Simulation summary

formula; space group; system; theory; remark; ΔH_f [eV/atom]
tetragonal CaPdSiN; P4/nmm; -; PET-OMAD-S (machine-learned potential); -; -1.1
Ca2Ag2O3; Pmm2; no spin; r2SCAN; -; -1.8
tetragonal Sr2RhPt3Si4; P-4m2; -; r2SCAN; -; -1.0
monoclinic Sr3STeSe; P2/m; -; SevenNet-0 (machine-learned potential); -; -2.0
trigonal HfPt4Se7Te3; P3m1; -; rev-vdW-DF2; -; -0.5
monoclinic Mg3CuAu6; P2_1/m; -; r2SCAN; -; -0.4
TiW2AlC2; P63/mmc; -; LAK; doubtful: it includes the strain energy of another functional's geometry; -0.4
Li6CeU2N6; P-3; -; r2SCAN; -; -1.1
monoclinic Sr7Ga16CrTe16Se16; P2; -; r2SCAN; -; -1.0
orthorhombic CrWB8; Pmn2_1; 2 + 2 superlattice; r²SCAN+rVV10; doubtful: it includes the strain energy of another functional's geometry; -0.2
orthorhombic FrGdZnPo3; Cmcm; -; r²SCAN+rVV10; -; -1.0
orthorhombic Ti5TaCo6; Immm; -; r2SCAN; -; -0.4